[r2SCAN+U] Sr2YMoO6 (C2/m): magnetic moment = 0.00 μB/formula unit
[r2SCAN+rVV10] Cd2As3I (C2/c): magnetic moment = 0.00 μB/formula unit
[r2SCAN] BaCdSn (C2/m): magnetic moment = 0.00 μB/formula unit
[r2SCAN+rVV10] CdZn2Se3 (Imm2): magnetic moment = 0.00 μB/formula unit
[vdW-DF-cx] PbHgO2 (R-3m): magnetic moment = 0.00 μB/formula unit
[r2SCAN] Ac2O2Se (P-3m1): magnetic moment = 0.00 μB/formula unit
[r2SCAN+rVV10] Ti3V2CrN6 (C2/m) (remark: another spin order may be lower): magnetic moment = 4.52 μB/formula unit
[r2SCAN] HfTa2W2C5 (R-3m): magnetic moment = 0.00 μB/formula unit